According to vdW-DF-cx, W2IrRu in I4/mmm has a unit cell volume of 118.2 Å³ and a number of atoms in the cell of 8.
According to SevenNet-l3i5 (machine-learned potential), Ca4PNbS8 in C2/m has a unit cell volume of 632.0 Å³ and a number of atoms in the cell of 28.
According to RPBE, Ag2Nb(S2)(P2S6) in Pnma (remark: it relaxed far from the starting structure) has a unit cell volume (Z = 8) of 2823 Å³.
According to PET-MAD-S 1.6 (machine-learned potential), LaPdAuSn2 in P4/nmm has a unit cell volume (10 atoms) of 233.6 Å³.
At the r2SCAN meta-GGA level, LiMgScTeO6 in R3 shows a unit cell volume (hexagonal axes) of 327.9 Å³, a number of atoms in the cell of 30 and a volume per atom of 10.93 Å³.
At the DFT (PBE) level, In4Sb3As in P-43m shows a unit cell volume of 280.6 Å³, a number of atoms in the cell of 8 and a volume per atom of 35.07 Å³.
According to PET-OMAD-S (machine-learned potential), CdZnSeTe in P3m1 has a unit cell volume of 112.4 Å³ and a number of atoms in the cell of 4.
At the r2SCAN meta-GGA level, VMo2N3 in P-6m2 shows a unit cell volume of 114.2 Å³ and a number of atoms in the cell of 12.
According to PET-OMat-S (machine-learned potential), MnFe2Si in Fm-3m has a unit cell volume of 173.7 Å³, a number of formula units Z of 4 and a volume per atom of 10.85 Å³.
According to r2SCAN meta-GGA, KBaPb2Hf2TiTaS12 in P1 has a unit cell volume (Z = 1) of 456.6 Å³.
At the HISS level, PtIr2Ge4 in R-3m shows a unit cell volume (hexagonal axes, 21 atoms) of 347.0 Å³.
At the MACE-MPA-0 (machine-learned potential) level, V7Rh in I4/mmm shows a unit cell volume (Z = 2) of 215.1 Å³.
According to MACE-MPA-0 (machine-learned potential), VAl2W3 in P4/mmm has a unit cell volume (Z = 1) of 89.39 Å³ and a volume per atom of 14.90 Å³.
According to DFT (PBEsol), neptunium in Im-3m has a unit cell volume (2 atoms) of 33.77 Å³.
At the DFT (PBE) level, MgIrPdGa in F-43m shows a unit cell volume of 237.6 Å³, a number of atoms in the cell of 16 and a volume per atom of 14.85 Å³.
At the DFT (PBEsol) level, HfNbGe4 in F222 shows a unit cell volume of 401.5 Å³ and a number of atoms in the cell of 24.